Task: estimate the r²SCAN result for In3Se4 (R-3m, rhombohedral).
Answer: Allen-Dynes logarithmic average frequency ωln calculated with the r2SCAN functional 6.6 meV, defect-free London length λL with the r2SCAN functional 78 nm, clean-limit coherence length (r2SCAN) 368 nm, superconducting gap variation over the Fermi surface (r2SCAN) 58 % and r2SCAN product λ⟨ω²⟩ of EPC constant and mean square phonon frequency 60 meV²

Q: What does r²SCAN give for Nd8Th (I4/mmm, tetragonal)?
A: The Allen-Dynes logarithmic average frequency ωln calculated with the r2SCAN functional is 7.3 meV, the defect-free London length λL with the r2SCAN functional is 75 nm, the clean-limit coherence length (r2SCAN) is 48 nm, the superconducting gap variation over the Fermi surface (r2SCAN) is 20 % and the r2SCAN product λ⟨ω²⟩ of EPC constant and mean square phonon frequency is 67 meV².

Task: estimate the r²SCAN result for ZrTaN (P4/nmm, tetragonal).
Answer: Allen-Dynes logarithmic average frequency ωln calculated with the r2SCAN functional 22.9 meV, defect-free London length λL with the r2SCAN functional 46 nm, clean-limit coherence length (r2SCAN) 279 nm, superconducting gap variation over the Fermi surface (r2SCAN) 176 % and r2SCAN product λ⟨ω²⟩ of EPC constant and mean square phonon frequency 564 meV²

Q: What does r²SCAN give for TmTa4B10 (Cmmm)?
A: The Allen-Dynes logarithmic average frequency ωln calculated with the r2SCAN functional is 26.1 meV, the defect-free London length λL with the r2SCAN functional is 41 nm, the clean-limit coherence length (r2SCAN) is 258 nm, the superconducting gap variation over the Fermi surface (r2SCAN) is 60 % and the r2SCAN product λ⟨ω²⟩ of EPC constant and mean square phonon frequency is 1092 meV².

Q: What does r²SCAN give for Zr3Rh3Al (Cmcm, orthorhombic)?
A: The Allen-Dynes logarithmic average frequency ωln calculated with the r2SCAN functional is 13.0 meV, the London magnetic penetration depth of the defect-free crystal is 73 nm, the clean-limit coherence length (r2SCAN) is 123 nm, the superconducting gap variation over the Fermi surface (r2SCAN) is 35 % and the r2SCAN product λ⟨ω²⟩ of EPC constant and mean square phonon frequency is 153 meV².

Q: What does r²SCAN give for HfNb2C3 (P-3m1, trigonal)?
A: The Allen-Dynes logarithmic average frequency ωln calculated with the r2SCAN functional is 28.3 meV, the defect-free London length λL with the r2SCAN functional is 48 nm, the clean-limit coherence length (r2SCAN) is 80 nm, the superconducting gap variation over the Fermi surface (r2SCAN) is 19 % and the r2SCAN product λ⟨ω²⟩ of EPC constant and mean square phonon frequency is 1185 meV².